Simulation summary

CsF2I in P63/mmc, hexagonal
functional: BEEF-vdW
volume of the unit cell (Z = 2): 287.6 Å³